In the lab, CaCO3 (R-3c) shows a shear modulus of 31.8 GPa and a Young's modulus of 84.3 GPa (calcite). r²SCAN+rVV10 gives calcite (calcium carbonate) a modulus of rigidity of 34 GPa and a Young's modulus (Y) of 90 GPa.

r²SCAN with HSE06 band edges predicts that the AuCu3/H-terminated diamond(111) contact (remark: this method failed its lab check) has a barrier height Φ_Bn of 4.78 eV and a barrier height Φ_Bp of 0.51 eV.

r2SCAN meta-GGA gives rhombohedral AlF6La (R-3m) an energy above the convex hull of 42 meV per atom, a cohesive energy (E_coh) of 5.75 eV per atom and a D_calc of 5.04 g cm⁻³.

r2SCAN meta-GGA predicts that trigonal O9RhSr3Ti2 (P-3m1) has a mean Bader effective charge Q_B of Sr of 1.64 e, a mean Bader effective charge Q_B of Rh of 1.67 e, a mean Bader effective charge Q_B of Ti of 2.31 e and a mean Bader effective charge Q_B of O of -1.24 e.

HSE12 predicts that tetragonal Fe3NiPt4 (I4/mmm) (remark: doubtful: the cells may be in different spin or electronic states, so their differences needn't come from the stated change) has a mean density of states in a window of roughly ±0.4 eV centred on E_F of 0.329 states/eV per atom, a degree of spin polarisation around E_F of -41.39 % and a maximum local spin moment of 3.750 μ_B.

HSE06 with spin–orbit coupling predicts that hole carriers in orthorhombic CsCuSe3Zr (Cmcm) has a maximum PF/τ at room temperature of 5.6 ×10¹⁰ W/(m K² s), a maximum PF/τ at 600 K of 12 ×10¹⁰ W/(m K² s) and a maximum PF/τ at 900 K of 20 ×10¹⁰ W/(m K² s).

r²SCAN+rVV10 predicts that Ba2YbInSe5 (Cmc21) has an In 5s-band center vs. E_F (occupied states) of -5.92 eV, an In 5p electron count per atom (filled states) of 1.6, a Se 4p electron count per atom (filled states) of 4.9 and a Se 4p-band center vs. E_F (occupied states) of -1.60 eV.

r2SCAN meta-GGA predicts that Ba2MgPt2 (Immm) has an ε_2 at 3 eV excluding the intraband (Drude) term of 8.2 and an ε_2 at 5 eV excluding the intraband (Drude) term of 5.2.

PBE0 predicts that Sr5Ca2Hf7(BO3)14 (R3) has a calculated VBM–CBM gap of 7.8 eV.

r2SCAN meta-GGA gives hexagonal Mg7Sn (P-6m2) a Sn 5s partial density of states at the Fermi level per eV per Sn atom of 0.046 and a Sn 5p partial density of states at the Fermi level per eV per Sn atom of 0.60.

GGA-PBEsol predicts that stannite Cu2HgSiTe4 (I-42m) (+1.6% uniaxial strain along [100], other dimensions held) has a calculated VBM–CBM gap of 0.0 eV.

the study of doping limits (r²SCAN, against HSE06's band edges) predicts that orthorhombic barium metaniobate (C222_1) has a p-type pinning energy relative to the VBM of 2.24 eV.